DFT results

crystal; symmetry; method; refractive index at 589 nm (along a); refractive index at 589 nm (along b); refractive index at 589 nm (along c)
H2 Li2 Mg1 N2; #60; r2SCAN shifted to the HSE06 gap; 1.85; 1.79; 1.87